Calculated properties

| Formula | Space group | System | expt. | Method | Remark | Result |
|---|---|---|---|---|---|---|
| ScMnCo$_{4}$Al$_{2}$ | R$\bar{3}$m | (11$\bar{2}$0) surface plane | - | r2SCAN meta-GGA | - | surface energy per unit area 2.11 J/m2 |
| TiP | P6$_{3}$/mmc | (10$\bar{1}$0) surface plane, outermost layer P (out of Ti$_{2}$P), subsurface 2 Ti (out of Ti$_{2}$P) and 2 P | - | r2SCAN meta-GGA | - | work function 4.42 eV |
| MgPd$_{3}$ | Pmmn | - | - | r2SCAN meta-GGA | - | spectral reflectance R(λ) at 450 nm 54 %; spectral reflectance R(λ) at 550 nm 58 %; spectral reflectance R(λ) at 633 nm 58 %; spectral reflectance R(λ) at 650 nm 58 % |
| Ca$_{2}$Pt$_{3}$AlSi$_{4}$ | P$\bar{4}$m2 | - | - | r2SCAN meta-GGA | - | density of states at the Fermi level 0.35 per eV per atom |
| MnFeAl2 | I4/mmm | (001) surface, ending in half a plane of Al over MnFe | - | r2SCAN meta-GGA | - | mean tensile surface stress (τ$_{11}$ + τ$_{22}$)/2 1.0 N/m |
| Cs$_{2}$PdTeO$_{6}$ | P$\bar{3}$m1 | - | - | r2SCAN meta-GGA | - | electron DOS effective mass 11 m₀; 300 K effective density of conduction-band states N$_{C}$ 8.9e+20 cm^-3; energy separation to the next conduction band 0.00 eV; valence-band hole effective mass 8.6 m₀; hole density-of-states effective mass 8.6 m₀; valence band effective density of states N$_{v}$ at 300 K 6.4e+20 cm^-3 |
| ZrNbGe | Pnma | - | - | r2SCAN meta-GGA | - | ρλ figure of merit along the worst transport axis 31.0 ×10⁻¹⁶ Ω m² |
| CaC$_{4}$O$_{4}$ | I4$_{1}$/amd | - | - | r2SCAN meta-GGA | - | average vibrational frequency of the calcium atoms 188 cm^-1; average vibrational frequency of the carbon atoms 854 cm^-1; average vibrational frequency of the oxygen atoms 467 cm^-1 |
| TaNi3 on InAs(001) | - | - | - | r2SCAN with HSE06 band edges | this method failed its lab check | φ$_{Bn}$ -0.38 eV; φ$_{Bp}$ 0.63 eV |
| Au$_{5}$ZnAl$_{2}$ | Cmmm | - | - | DFT-LDA | - | mean density of states in a window of roughly ±0.2 eV centred on E$_{F}$ 0.205 states/eV per atom |
| GdMn$_{2}$Ge$_{2}$ | I4/mmm | - | - | r2SCAN meta-GGA | - | number of electrons in occupied 5d states per Gd atom 2.2; mean energy of the filled gadolinium 5d states measured from the Fermi level -2.70 eV; number of electrons in occupied 4f states per Gd atom 7.1; mean energy of the filled gadolinium 4f states measured from the Fermi level -5.54 eV; number of electrons in occupied 3d states per Mn atom 5.6; mean energy of the filled manganese 3d states measured from the Fermi level -2.97 eV |
| P63/mmc Sr(0001) on I41/amd Mo2N(001), fit 3 | - | - | - | r2SCAN+rVV10 | - | interfacial work of separation 1.76 J/m2; shortest film–substrate distance 2.61 Å; contact potential difference (CPD) -0.869 eV |
| La$_{2}$AgAl$_{3}$ | Fmmm | - | - | r2SCAN meta-GGA | - | number of electrons in occupied 3p states per Al atom 2.3; mean energy of the filled aluminum 3p states measured from the Fermi level -1.87 eV |
| Mg$_{4}$NiPd$_{3}$ | R$\bar{3}$m | - | - | r2SCAN meta-GGA | - | ω$_{p}$ 6.64 eV; √⟨v_F²⟩ 7.45 ×10⁵ m/s; resistivity–mean free path product (ρλ) 8.80 ×10⁻¹⁶ Ω m²; lowest Drude plasma frequency 6.62 eV; largest principal value of ω$_{p}$ 6.65 eV; best-axis ρλ 8.74 ×10⁻¹⁶ Ω m² |
| Na3Al(PO4)2 | C2/m | - | - | r2SCAN meta-GGA | - | E$_{hull}$ 0.0 meV per atom; E$_{coh}$ 5.21 eV/atom; density 3.15 g/cm³ |
| Nb$_{2}$RuAu | P4/mmm | - | - | r2SCAN meta-GGA | - | Fermi-level DOS projected onto Nb 4d orbitals (per eV per Nb atom) 1.16; Fermi-level DOS projected onto Ru 4d orbitals (per eV per Ru atom) 0.64; Fermi-level DOS projected onto Au 5d orbitals (per eV per Au atom) 0.15 |
| LiBO2 | Cc | - | LiBO2 (P21/c): density = 2.18 g/cm³ | r2SCAN meta-GGA | - | density 2.173 g/cm³; average nearest-neighbor distance ⟨d$_{NN}$⟩ 1.493 Å; a-axis length 3.282 Å; unit-cell parameter b 10.64 Å; c-axis length 4.355 Å; angle β between the conventional lattice vectors a and c 90.01 deg |
| Mn2RuGe | F-43m | - | - | r2SCAN meta-GGA | elastically unstable | elastic constant C$_{11}$ 138 GPa; elastic constant C$_{12}$ 154 GPa; elastic constant C$_{44}$ 114 GPa |
| La5In | P4/mmm | - | - | r2SCAN meta-GGA | - | frequency of the lowest Γ-point optical mode (negative values denote imaginary frequencies) 35.55 cm^-1 |
| film of ZnTe(100) on OsAl$_{2}$(001) | - | - | - | r2SCAN+rVV10 with HSE06 band edges | - | valence band offset of the film with respect to the substrate -0.374 eV; conduction band offset of the film with respect to the substrate 0.626 eV |
| Pt5AlP | P4/mmm | (101) surface, ending in Pt over Pt and AlP | - | r2SCAN meta-GGA | - | work function 4.96 eV |
| MgInAlF$_{6}$ | P312 | n-type carriers | - | HSE06 + SOC | - | S (600 K, doping 1e+18 cm⁻³) -674 μV/K; S (600 K, doping 1e+19 cm⁻³) -476 μV/K; S (600 K, doping 1e+20 cm⁻³) -282 μV/K; S (600 K, doping 1e+21 cm⁻³) -111 μV/K |
| La$_{3}$Ag$_{4}$Si$_{2}$ | C2/m | - | - | r2SCAN meta-GGA | - | bare intraband plasma frequency ħω_p 2.59 eV; lowest bare plasma energy over all polarisations 1.86 eV; lowest bulk plasmon energy 11.99 eV; localized surface plasmon resonance quality factor −ε$_{1}$/ε$_{2}$ at 633 nm 0.13; total solar absorptance of an opaque surface 48 %; luminous transmittance of a 10 nm thick film 33 % |
| Sc$_{6}$In$_{2}$N | Fm$\bar{3}$m | +3% biaxial strain parallel to (111), zero out-of-plane strain | - | PET-OMat-S (machine-learned potential) | - | strain energy per atom 20.41 meV per atom; avg. in-plane stress (+ = tension) 4.942 GPa |
| IrRh | R$\bar{3}$m | copper dopant on an iridium site (Cu$_{\mathrm{Ir}}$), substituted fraction x = 1/16 | - | vdW-DF | - | mean density of states in a window of roughly ±0.4 eV centred on E$_{F}$ 1.158 states/eV per atom |
| I-42d CuBS2(101) on I-43d Bi4Ge3O12(110) | - | - | - | r2SCAN+rVV10 with HSE06 band edges | - | valence band offset of the film with respect to the substrate 1.51 eV |
| Y$_{2}$Zr$_{3}$Ge$_{4}$ | Pnma | - | - | r2SCAN+rVV10 | - | maximum local magnetic moment 0.32 Bohr magnetons; saturation magnetisation μ_0M_s 0.09 T; absolute DOS spin polarization at E$_{F}$ 11 %; energetic preference for ferromagnetism over the lowest-lying alternative ordering 6 meV per magnetic atom |
| AgVTeO6 | P-31c | - | - | r2SCAN meta-GGA | has imaginary modes | most negative phonon frequency -102 cm^-1 |
| Ca$_{2}$NiAuN | P4/mmm | - | - | r2SCAN meta-GGA | - | density of states at the Fermi level 0.39 per eV per atom |
| Fe$_{6}$CoSi | P4/mmm | (101) surface plane, outermost layer half a plane of Fe, subsurface 2 Fe and 2 Fe and, on the other side, outermost layer half a plane of Fe, subsurface CoSi | - | r2SCAN meta-GGA | - | mean specific surface energy 2.58 J/m2; half the trace of the mean surface stress tensor (tensile positive) 1.6 N/m |
| Cs$_{2}$TlCd$_{2}$F$_{7}$ | I4/mmm | - | - | r2SCAN meta-GGA | - | electron DOS effective mass 0.60 m₀; 300 K effective density of conduction-band states N$_{C}$ 1.2e+19 cm^-3; energy separation to the next conduction band 0.55 eV; valence-band hole effective mass 2.2 m₀; hole density-of-states effective mass 10 m₀; valence band effective density of states N$_{v}$ at 300 K 8.5e+20 cm^-3 |
| YMnGeO$_{5}$ | P$\bar{1}$ | - | - | r2SCAN+U | - | elastic constant C$_{24}$ 3.2 GPa; elastic constant C$_{25}$ 0.6 GPa; elastic constant C$_{26}$ 0.2 GPa; elastic constant C$_{34}$ -19.8 GPa; elastic constant C$_{35}$ -21.7 GPa; elastic constant C$_{36}$ 0.8 GPa |